Calculated properties

CuYCl4 (space group I41/a, no. 88) was studied in r2SCAN, where its volume of the conventional unit cell (Z = 4) equals 529.0 Å³ and its volume per atom equals 22.04 Å³.
Within r2SCAN, Zn3MgCsAs2P (space group Pmm2, no. 25) is found to have a volume of the conventional unit cell (8 atoms) of 187.3 Å³ and a volume per atom of 23.41 Å³.
Within r2SCAN+rVV10, hafnium(III) bromide (space group P63/mcm, no. 193) is found to have a volume of the conventional unit cell (8 atoms) of 238.8 Å³.
AgCuAl4 (space group P4/mmm) was studied in PET-OMat-S (machine-learned potential), where its volume of the conventional unit cell equals 104.8 Å³ and its number of atoms in the cell equals 6.
V4MgO9 (space group P4/n, no. 85) was studied in r2SCAN+U, where its volume of the conventional unit cell (28 atoms) equals 321.4 Å³ and its volume per atom equals 11.48 Å³.
Within r2SCAN, Cd2SiSeS3 (space group P1, no. 1) is found to have a volume of the conventional unit cell (7 atoms) of 168.5 Å³ and a volume per atom of 24.08 Å³.
Al2Ga2NP3 (space group Cm, no. 8) was studied in r2SCAN, where its volume of the conventional unit cell equals 289.8 Å³ and its number of atoms in the cell equals 16.
Within HSE06, Sc4SrBa2O9 (space group R-3m, no. 166) is found to have a volume of the conventional unit cell (hexagonal axes) of 678.2 Å³ and a number of formula units Z of 3.
silver bismuthate (space group R-3, no. 148) was studied in PBEsol, where its volume of the conventional unit cell (hexagonal axes) equals 432.3 Å³ and its number of atoms in the cell equals 30.
Within MACE-MPA-0 (machine-learned potential), Ba4Zr3S10 (space group I4/mmm) is found to have a volume of the conventional unit cell of 908.7 Å³ and a number of atoms in the cell of 34.
Within PBE, VTi2Si6 (space group C222, no. 21) is found to have a volume of the conventional unit cell (18 atoms) of 246.6 Å³.
Within LDA, Mo3SnSe2Te6 (space group P3m1, no. 156) is found to have a volume of the conventional unit cell (Z = 1) of 289.6 Å³ and a volume per atom of 24.13 Å³.
Within MACE-MPA-0 (machine-learned potential), Sc3InO6 (space group Cm, no. 8) is found to have a volume of the conventional unit cell of 253.7 Å³ and a number of formula units Z of 2.
Within PET-OMat-S (machine-learned potential), Nb2Ta6Sc (space group P-3m1, no. 164) is found to have a volume of the conventional unit cell of 168.8 Å³, a number of formula units Z of 1 and a volume per atom of 18.75 Å³.
Ti3HfO8 (space group C2/m, no. 12) was studied in GFN1-xTB (tight binding), where its volume of the conventional unit cell equals 232.7 Å³ and its number of atoms in the cell equals 24.
Within r2SCAN+SOC, Zr3Zn (space group Pmm2, no. 25) is found to have a volume of the conventional unit cell of 84.11 Å³, a number of formula units Z of 1 and a volume per atom of 21.03 Å³.